Calculated properties

According to r²SCAN+rVV10, ZnPt(NH3)4(C2O4)2·4H2O (Immm) has an E_above_hull of 56 meV per atom, an atomization energy per atom of 4.20 eV per atom, a D_calc of 2.53 g/cm^3 and a formation energy E_f calculated with spin–orbit coupling (SOC) of -0.892 eV per atom.

According to r²SCAN+rVV10, C₁₇H₁₆AgClN₂ (#2) has an E_above_hull of 200 meV per atom, an atomization energy per atom of 4.96 eV per atom and a D_calc of 1.77 g/cm^3.

According to DFT-r2SCAN, LiBaBS₃ (#14) has an E_above_hull of 0.0 meV per atom, an atomization energy per atom of 4.61 eV per atom and a D_calc of 3.21 g/cm^3.

At the r²SCAN+rVV10 level, Cs₂KSmCl₆ (#225) (remark: 4f levels left out) shows an E_above_hull of 24 meV per atom and a D_calc of 3.17 g/cm^3.

At the r²SCAN+rVV10 level, ZrH₂Cl₆ (#15) shows an E_above_hull of 8 meV per atom, an atomization energy per atom of 3.53 eV per atom and a D_calc of 2.43 g/cm^3.

At the r²SCAN+rVV10 level, Ag₂BiCl₅ (#15) shows an E_above_hull of 24 meV per atom, an atomization energy per atom of 2.86 eV per atom, a D_calc of 4.86 g/cm^3 and a formation energy E_f calculated with spin–orbit coupling (SOC) of -0.872 eV per atom.

At the DFT-r2SCAN level, Yb2Cu2O5 (Pna21) shows an E_above_hull of 29 meV per atom, an atomization energy per atom of 5.13 eV per atom, a D_calc of 8.11 g/cm^3 and a formation energy E_f calculated with spin–orbit coupling (SOC) of -2.266 eV per atom.

At the DFT-r2SCAN level, SrAgScSe3 (Pnma) shows an E_above_hull of 16 meV per atom, an atomization energy per atom of 4.35 eV per atom and a D_calc of 5.43 g/cm^3.

At the r²SCAN+rVV10 level, Cu(CO)(HSO₄) (#14) shows an E_above_hull of 146 meV per atom, an atomization energy per atom of 4.56 eV per atom and a D_calc of 2.76 g/cm^3.

At the DFT-r2SCAN level, Tl₃Bi(AsO₄)₂ (#164) shows an E_above_hull of 58 meV per atom, an atomization energy per atom of 3.88 eV per atom, a D_calc of 7.50 g/cm^3 and a formation energy E_f calculated with spin–orbit coupling (SOC) of -1.152 eV per atom.

According to DFT-r2SCAN, BaSm₂O₄ (#62) (remark: 4f levels left out) has an E_above_hull of 0.0 meV per atom and a D_calc of 7.19 g/cm^3.

According to r²SCAN+U+rVV10, CsCd₂MnI₈ (#2) has an E_above_hull of 105 meV per atom, a D_calc of 4.85 g/cm^3 and a formation energy E_f calculated with spin–orbit coupling (SOC) of -0.768 eV per atom.

According to r²SCAN+rVV10, K₂TlBr₃ (#71) has an E_above_hull of 11 meV per atom, an atomization energy per atom of 3.07 eV per atom, a D_calc of 4.09 g/cm^3 and a formation energy E_f calculated with spin–orbit coupling (SOC) of -1.597 eV per atom.

At the DFT-r2SCAN level, rubidium calcium hydride (#221) shows an E_above_hull of 9 meV per atom, an atomization energy per atom of 2.46 eV per atom and a D_calc of 2.32 g/cm^3.

At the r²SCAN+rVV10 level, Rb₃TbSc₂Se₆ (#12) (remark: 4f levels left out) shows an E_above_hull of 7 meV per atom and a D_calc of 4.81 g/cm^3.

According to r²SCAN+rVV10, C₂₈H₂₀Cl₆FeN₄ (#2) has an E_above_hull of 345 meV per atom, an atomization energy per atom of 5.01 eV per atom and a D_calc of 1.72 g/cm^3.

According to r²SCAN+rVV10, zinc telluride (#136) has an E_above_hull of 67 meV per atom, an atomization energy per atom of 2.56 eV per atom, a D_calc of 5.42 g/cm^3 and a formation energy E_f calculated with spin–orbit coupling (SOC) of -0.458 eV per atom. As measured, ZnTe (F-43m) has a cohesive energy of 2.4 eV per atom, a density of 5.54 g/cm³ (286 K) and a formation enthalpy of -30 kcal/mol (298 K).

At the r²SCAN+U level, Li4CoTiO6 (C2) shows an E_above_hull of 17 meV per atom and a D_calc of 3.79 g/cm^3.

At the DFT-r2SCAN level, Sr3YIrO6 (R-3c) shows an E_above_hull of 0.0 meV per atom, an atomization energy per atom of 5.82 eV per atom, a D_calc of 6.76 g/cm^3 and a formation energy E_f calculated with spin–orbit coupling (SOC) of -2.763 eV per atom.

At the DFT-r2SCAN level, Li₂HgRhF₈ (#65) shows an E_above_hull of 42 meV per atom, an atomization energy per atom of 3.52 eV per atom, a D_calc of 5.25 g/cm^3 and a formation energy E_f calculated with spin–orbit coupling (SOC) of -2.179 eV per atom.

According to r²SCAN+U, Sr₂PbMnO₆ (#14) has an E_above_hull of 50 meV per atom, a D_calc of 6.90 g/cm^3 and a formation energy E_f calculated with spin–orbit coupling (SOC) of -2.211 eV per atom.

At the r²SCAN+rVV10 level, cesium tetrathiomolybdate (#62) shows an E_above_hull of 0.0 meV per atom, an atomization energy per atom of 4.03 eV per atom and a D_calc of 3.55 g/cm^3.

At the r²SCAN+rVV10 level, C13H20O6S (P-1) shows an E_above_hull of 151 meV per atom, an atomization energy per atom of 4.57 eV per atom and a D_calc of 1.61 g/cm^3.

At the r²SCAN+rVV10 level, KSnI₂Br (#11) shows an E_above_hull of 44 meV per atom, an atomization energy per atom of 2.82 eV per atom, a D_calc of 3.97 g/cm^3 and a formation energy E_f calculated with spin–orbit coupling (SOC) of -1.048 eV per atom.

According to DFT-r2SCAN, K₃Ca(CO₃)(PO₄) (#11) has an E_above_hull of 0.0 meV per atom, an atomization energy per atom of 5.17 eV per atom and a D_calc of 2.60 g/cm^3.

According to r²SCAN+rVV10, TlTcCl₄ (#2) has an E_above_hull of 65 meV per atom, an atomization energy per atom of 3.46 eV per atom, a D_calc of 4.66 g/cm^3 and a formation energy E_f calculated with spin–orbit coupling (SOC) of -1.049 eV per atom.

According to DFT-r2SCAN, Na2GeOsO6 (P1) has an E_above_hull of 32 meV per atom, an atomization energy per atom of 4.72 eV per atom, a D_calc of 5.64 g/cm^3 and a formation energy E_f calculated with spin–orbit coupling (SOC) of -1.604 eV per atom.

At the r²SCAN+rVV10 level, TaHS₂ (#160) shows an E_above_hull of 0.0 meV per atom, an atomization energy per atom of 5.22 eV per atom, a D_calc of 6.74 g/cm^3 and a formation energy E_f calculated with spin–orbit coupling (SOC) of -1.007 eV per atom.

At the r²SCAN+rVV10 level, BaMg2Bi2 (P-3m1) shows an E_above_hull of 0.0 meV per atom, an atomization energy per atom of 2.98 eV per atom, a D_calc of 5.93 g/cm^3 and a formation energy E_f calculated with spin–orbit coupling (SOC) of -0.767 eV per atom. In the lab, BaMg2Bi2 (P-3m1) shows a density of 5.95 g/cm³ (Al2CaSi2 type, X-ray density).

According to DFT-r2SCAN, InRhTeO₆ (#163) has an E_above_hull of 0.0 meV per atom, an atomization energy per atom of 4.30 eV per atom, a D_calc of 6.96 g/cm^3 and a formation energy E_f calculated with spin–orbit coupling (SOC) of -1.280 eV per atom.

According to r²SCAN+rVV10, C22H10Br2F4 (P-1) has an E_above_hull of 241 meV per atom, an atomization energy per atom of 5.42 eV per atom and a D_calc of 2.01 g/cm^3.

According to DFT-r2SCAN, Li₂GdDyF₈ (#82) (remark: 4f levels left out) has an E_above_hull of 2 meV per atom, a D_calc of 5.55 g/cm^3 and a M_tot (excl. Dy 4f) of 7 μB per formula unit.